Calculated properties

r2SCAN+rVV10 gives Si0.56B0.24Sr0.2O1.68 glass (remark: a learned potential made the glass) a longitudinal sound velocity of 4.95 km s⁻¹ and a shear wave speed of 2.83 km s⁻¹.
PBE gives galena (PbS) a longitudinal sound velocity of 3.57 km s⁻¹, a shear-wave speed of 2.03 km s⁻¹ and a θ_Debye of 218 K. As measured, it has a longitudinal speed of sound of 3460 m/s (NaCl type), a transverse speed of sound of 1910 m/s, or 1.91 km/s (NaCl type) and a Debye temperature of 229 K (from elastic constants).
r2SCAN+D3 gives tetragonal TlSe (I4/mcm, no. 140) a longitudinal sound velocity of 2.42 km s⁻¹, a shear-wave speed of 1.33 km s⁻¹ and a θ_Debye of 144 K. Experiment gives it a Debye temperature of 180 K (tetragonal).
PBE+D3 gives B2 TmCd a longitudinal sound velocity of 3.35 km s⁻¹, a shear-wave speed of 1.79 km s⁻¹ and a θ_Debye of 200 K.